Simulation summary

Y4CuIr3 in Im-3m | LDA | volume of the conventional unit cell (Z = 2) 304.1 Å³
Sr2NaSbO4 in Pmn21 | r²SCAN | volume of the conventional unit cell (16 atoms) 262.7 Å³ | volume per atom 16.42 Å³
MoHfSi in Ima2 | r²SCAN | volume of the conventional unit cell 195.5 Å³ | number of atoms in the cell 12
Co8Re in I4/mmm | r²SCAN | volume of the conventional unit cell 203.6 Å³ | number of formula units Z 2 | volume per atom 11.31 Å³
Zn4GaAl in Pmmm | GGA-PBEsol | volume of the conventional unit cell 90.43 Å³ | number of formula units Z 1
GeSi5 in P3m1 | PET-OMAD-S (machine-learned potential) | volume of the conventional unit cell 122.5 Å³ | number of atoms in the cell 6
Pd2HfO6 in P-31m | r²SCAN | volume of the conventional unit cell (9 atoms) 100.2 Å³
AlMnThGe in Cmcm | r²SCAN | volume of the conventional unit cell 329.0 Å³ | number of formula units Z 4
In2AgTe3I in P1 | r2SCAN+rVV10 | volume of the conventional unit cell (Z = 1) 248.3 Å³
wurtzite gallium mononitride | Stillinger-Weber (force field) | volume of the conventional unit cell (Z = 2) 45.93 Å³
Co4AsP3SeS3 in R3 | PBE0-1/3 | volume of the conventional unit cell (hexagonal axes, Z = 3) 493.4 Å³
W5Mo3 in P4/mmm | EAM (force field) | volume of the conventional unit cell 127.1 Å³ | number of formula units Z 1 | volume per atom 15.89 Å³
Mo7NbN8 in P3m1 | PET-OMat-S (machine-learned potential) | volume of the conventional unit cell 163.8 Å³ | number of formula units Z 1 | volume per atom 10.23 Å³
NiCr5S8 in P2/m | r²SCAN | volume of the conventional unit cell (Z = 1) 234.5 Å³
Ga3Pt2La2Ge3 in C2 | r²SCAN | volume of the conventional unit cell (20 atoms) 401.7 Å³
Mg2ScSn in P4/mmm | HSE | volume of the conventional unit cell 86.78 Å³ | number of atoms in the cell 4
D03 GaFe3 | GGA-PBEsol | volume of the conventional unit cell 182.0 Å³ | number of atoms in the cell 16
normal spinel magnesium gallium oxide | PET-OMat-S (machine-learned potential) | volume of the conventional unit cell (Z = 8) 605.9 Å³
RbTlPaCl6 in P-31c | r2SCAN+rVV10 | volume of the conventional unit cell (Z = 2) 622.8 Å³
NiCs2O3 in Pbcm | r²SCAN | volume of the conventional unit cell 606.5 Å³ | number of formula units Z 4
MoSnNa2N4 in I-4 | HSE | volume of the conventional unit cell 247.3 Å³ | number of atoms in the cell 16 | volume per atom 15.45 Å³
HfAu2Ba2S5 in C2/m | HSE | volume of the conventional unit cell (20 atoms) 488.2 Å³
RbKAsOF5 in Imm2 | OFR2 | volume of the conventional unit cell 288.1 Å³ | number of atoms in the cell 18
chalcopyrite zinc tin nitride | r2SCAN+rVV10 | volume of the conventional unit cell (16 atoms) 214.4 Å³